formula	space group	system	method	remark	result
Cd2Zn2TeSe3	C2	-	r2SCAN+rVV10	-	bulk over shear modulus 2.81; longitudinal sound speed 3.86 km/s; transverse sound speed 1.90 km/s; mean sound speed 2.13 km/s; Debye temperature 212 K; minimum lattice thermal conductivity 0.48 W/(m K)
IrMo3	Pm-3n	(1 0 0) face	DFT-LDA	-	surface energy 3.30 J/m2
Cs2KAcCl6	P21/c	-	r2SCAN+rVV10	-	mean Bader charge (Cs) 0.88 e; mean Bader charge (K) 0.86 e; mean Bader charge (Ac) 2.25 e; mean Bader charge (Cl) -0.81 e
FeMnLaGe2	I-4m2	-	r²SCAN	-	calculated band gap 0.00 eV
ordered Ba0.5Ca0.5CdBi2	Imma	-	PET-OMAD-S (machine-learned potential)	-	volume 30.2 Å³/atom
AuCoSe4	P2/m	-	r²SCAN	-	wavelength (dip in reflectance) 420 nm; reflectance (dip in reflectance) 44 %
wolframite-type WMgO4	P2/c	-	r²SCAN	-	specific heat at 300 K 0.401 J/(g K)
Os3Ba5O15Cl	P63cm	-	HSE	-	calculated least direct gap 2.41 eV
Sn2Ca5As6	Pbam	native As interstitial (As(i)), growth conditions giving the lowest defect formation energy	r2SCAN+rVV10 with HSE06 band edges	-	formation energy with Fermi level at valence band top (charge +1) 1.58 eV; formation energy with Fermi level at valence band top (charge 0) 1.50 eV; formation energy with Fermi level at valence band top (charge -1) 1.63 eV
C16H12FeN8	C2/c	-	r2SCAN+rVV10	-	calculated band gap 1.51 eV
Eu2TeF2	I4/mmm	-	r²SCAN	-	formation energy -3.24 eV/atom
Al4C2SeS	I-4	C vacancy, site 2a at 0 0 0	r2SCAN with HSE06 band edges	further charges may be stable	unpaired electrons (charge +2) 0.00; unpaired electrons (charge +1) 1; unpaired electrons (charge 0) 0.00